DFT results

r²SCAN run on Au3TiLa2Ge4 in P-4m2 finished: E_form = -0.67 eV atom⁻¹
r²SCAN run on Ga2RhNiCa in I-4m2 finished: E_form = -0.61 eV atom⁻¹
SevenNet-l3i5 (machine-learned potential) run on Bi4AuFe in P2/m finished: E_form = 0.11 eV atom⁻¹
SevenNet-l3i5 (machine-learned potential) run on Hg4CdSeTe4 in R3m finished: E_form = -0.24 eV atom⁻¹
r²SCAN run on SrCa2Zn2 in Cmmm finished: E_form = -0.19 eV atom⁻¹
PBEsol run on LuGaO3 in Cmcm finished: E_form = -2.76 eV atom⁻¹
r²SCAN run on Y5Pd14 in C2/m finished: E_form = -0.85 eV atom⁻¹
r²SCAN run on RbNaHgF6 in P312 finished: E_form = -1.95 eV atom⁻¹
HSE06 run on BeAlGaTe4 in P1, 2 + 2 superlattice finished: E_form = -0.50 eV atom⁻¹
r²SCAN run on RuBaO5 in R-3c finished: E_form = -1.43 eV atom⁻¹
r²SCAN run on HfZrPd4Zn2 in P4/mmm finished: E_form = -0.67 eV atom⁻¹
r²SCAN run on Sc4SeS3 in Pm-3m finished: E_form = -2.01 eV atom⁻¹
r²SCAN run on NiPt9Sn2 in P4/mmm finished: E_form = -0.27 eV atom⁻¹
BEEF-vdW run on SnFrAs in P6_3mc (remark: doubtful: it includes the strain energy of another functional's geometry) finished: E_form = -0.33 eV atom⁻¹
PBEsol run on Cu3Ta in Fm-3m finished: E_form = 0.11 eV atom⁻¹
SevenNet-0 (machine-learned potential) run on Al3NiRu2 in P4/mmm finished: E_form = -0.75 eV atom⁻¹
HSE06 run on Sn2Mg2Sr in I4/mmm (remark: doubtful: it includes the strain energy of another functional's geometry) finished: E_form = -0.48 eV atom⁻¹
r²SCAN run on InIr2Si in P2/m finished: E_form = -0.43 eV atom⁻¹
r²SCAN+U run on Tl2SrV3F12 in C2/m finished: E_form = -3.09 eV atom⁻¹
r²SCAN+D3(BJ) run on C18H12N2O2 in P-1 finished: E_form = -0.16 eV atom⁻¹
r²SCAN+rVV10 run on CdCs2GeSe4 in C2/c finished: E_form = -0.99 eV atom⁻¹
r²SCAN+rVV10 run on WRu2O7 in P2_1/c finished: E_form = -1.63 eV atom⁻¹
vdW-DF3-opt2 run on MoZrSi in Fmmm finished: E_form = -0.51 eV atom⁻¹
r²SCAN+rVV10 run on Rb2PbSbH in P21/m finished: E_form = -0.30 eV atom⁻¹